We ran HSE06 on Ba1 Ca2 O6 Se1 (space group R-3) and found that its maximum zone-centre phonon frequency ω_max of the modelled cell is 714.7 1/cm and its ΔE_mix vs. R-3 Ba3SeO6 and R-3 Ca3SeO6 is 91.81 meV/atom.

We ran PBEsol on Mg1 Mn1 O8 W2 (space group P2) (superlattice with 1/1 periodicity) (remark: not the ground state) and found that its maximum zone-centre phonon frequency ω_max of the modelled cell is 847.1 1/cm and its max. atomic spin moment m_s is 4.056 μB.

When As1 Cd1 P1 Sr2 (space group P2_1/m) is calculated with PBEsol (remark: doubtful: a reported test of magnetic order or of stability may not show what is said of it), the maximum zone-centre phonon frequency ω_max of the modelled cell is 285.0 1/cm.

When Cu1 La5 (space group P4/mmm) is calculated with SevenNet-l3i5 (machine-learned potential), the maximum zone-centre phonon frequency ω_max of the modelled cell is 89.31 1/cm.